formula & symmetry & case & theory & remark & result \\
\hline
BeCN2 & I-42d, no. 122 & O substituting for N (ON) & r2SCAN with HSE06 band edges & further charges may be stable & zero phonon line (electron capture at charge 0) 3.00 eV; relaxation energy (electron capture at charge 0) 2.53 eV; mean phonon energy (electron capture at charge 0) 77 meV; lower bound on the Huang Rhys factor (electron capture at charge 0) 32.7; classical barrier to nonradiative capture (electron capture at charge 0) 0.02 eV \\
Pd5AuBi2 & Pmma & - & DFT (r2SCAN) & - & interband ε2 (3 eV) 14; interband ε2 (5 eV) 6.7 \\
YScHfSe5 & P2_1/c, no. 14 & - & r2SCAN+rVV10 & - & density 6.64 g/cm³; energy above competing phases 94 meV/atom; cohesive energy 5.38 eV/atom \\
DyAg2In & Fm-3m & - & DFT (r2SCAN) & - & rms displacement along one axis at 0 K (Dy) 0.037 Å; rms displacement along one axis at 0 K (Ag) 0.047 Å; rms displacement along one axis at 0 K (In) 0.040 Å \\
C14H16O2Pd & C222_1, no. 20 & - & r2SCAN+rVV10 & - & electrons per atom (filled shells, Pd 4d) 8.8; band centre from the valence band top (filled shells, Pd 4d) -2.11 eV; electrons per atom (filled shells, H 1s) 0.7; band centre from the valence band top (filled shells, H 1s) -5.44 eV; electrons per atom (filled shells, C 2p) 2.8; band centre from the valence band top (filled shells, C 2p) -5.02 eV \\
Sc4ZnAl3 & R-3m, no. 166 & - & DFT (r2SCAN) & - & volume 19.0 Å³ per atom \\
TiTaS4 homobilayer & - & - & r2SCAN+rVV10 & - & normal stiffness 72.4 GPa/nm; shear stiffness 23.4 GPa/nm; gap between the layers' outermost nuclei 2.917 Å \\
VSe2 & Pa-3, no. 205 & - & HSE06+D3 & - & formation energy -1.02 eV per atom \\
La2Ir5Ge3 & Ibam, no. 72 & - & DFT (r2SCAN) & - & interband ε2 (3 eV) 14; interband ε2 (5 eV) 9.3 \\
CaLa4Te5 & I4/m, no. 87 & - & r2SCAN+rVV10 & - & colour CIELAB (L*) 45; colour CIELAB (a*) 15; colour CIELAB (b*) -1; colour CIELAB (C*) 15 \\
K6PuO6 & R-3 & - & r2SCAN+U & - & field gradient Vzz (K) -4.56 ×10²¹ V/m²; field gradient's asymmetry (K) 0.95; quadrupole coupling size (K) 6.65 MHz; highest NQR line (K) 3.79 MHz; field gradient Vzz (O) 4.36 ×10²¹ V/m²; field gradient's asymmetry (O) 0.59 \\
Li3GdSb2 & P-3m1 & - & DFT (r2SCAN) & - & field gradient Vzz (Gd) -2.16 ×10²¹ V/m²; field gradient's asymmetry (Gd) 0.03; quadrupole coupling size (Gd) 66.4 MHz; highest NQR line (Gd) 33.2 MHz; field gradient Vzz (Sb) 1.02 ×10²¹ V/m²; field gradient's asymmetry (Sb) 0.07 \\